Calculated properties

Compound & Method & Remark & Result \\
\hline
BL TiSe2 & r²SCAN+rVV10 & - & normal stiffness 66.4 GPa/nm; interlayer shear force constant per unit area 22.3 GPa/nm; vdW gap between facing atomic planes 3.057 Å \\
BL HfSe2 & r²SCAN+rVV10 & - & normal stiffness 58.1 GPa/nm; interlayer shear force constant per unit area 17.1 GPa/nm; vdW gap between facing atomic planes 3.11 Å \\
BL CuI & r²SCAN+rVV10 & this method failed a lab check: normal stiffness & normal stiffness 44.9 GPa/nm \\